## La2Pd4Sb3As in P-4m2
r²SCAN results
volume of the conventional unit cell (10 atoms): 222.0 Å³

## CsTlO₂ in P6₃/mmc
vdW-DF-cx results
volume of the conventional unit cell (Z = 2): 144.2 Å³

## hcp La in P63/mmc
r²SCAN results
volume of the conventional unit cell: 75.82 Å³
number of atoms in the cell: 2

## Rb₃CdNp₂O₉ in P-3m1
r²SCAN results
volume of the conventional unit cell: 237.2 Å³
number of atoms in the cell: 15
volume per atom: 15.81 Å³

## CrSiTe₃ in R-3
r2SCAN+rVV10 results
volume of the conventional unit cell (hexagonal axes): 837.3 Å³
number of formula units Z: 6
volume per atom: 27.91 Å³

## MoGe₂ in P6₂22
MACE-MPA-0 (machine-learned potential) results
volume of the conventional unit cell: 138.8 Å³
number of formula units Z: 3

## InGaPSb in P3m1
PET-MAD-S 1.6 (machine-learned potential) results
volume of the conventional unit cell (4 atoms): 109.5 Å³

## TiFeCoIn in F-43m
SevenNet-0 (machine-learned potential) results
volume of the conventional unit cell (16 atoms): 223.8 Å³

## GeAsSe in Pnna
PET-MAD-S 1.6+D3(BJ) (machine-learned potential) results
volume of the conventional unit cell (24 atoms): 616.0 Å³
volume per atom: 25.67 Å³

## BaCaSb in P4/nmm
PET-MAD-S 1.6 (machine-learned potential) results
volume of the conventional unit cell: 222.4 Å³
number of atoms in the cell: 6

## Y₆RhSn₂ in P-62m
r²SCAN results
volume of the conventional unit cell: 249.6 Å³
number of formula units Z: 1

## GeS in Pnma
r2SCAN+D4 results
volume of the conventional unit cell: 511.9 Å³
number of formula units Z: 12

## PbMnPuO6 in P-31c
r²SCAN results
volume of the conventional unit cell (18 atoms): 257.2 Å³
volume per atom: 14.29 Å³

## ScSiSe₃ in P-31m
LDA results
volume of the conventional unit cell (10 atoms): 229.0 Å³

## InGa₂PSb₂ in Cm
r²SCAN results
volume of the conventional unit cell (12 atoms): 330.8 Å³

## Y₄Cu₂ZnGa in R-3m
SOGGA results
volume of the conventional unit cell (hexagonal axes, Z = 3): 503.6 Å³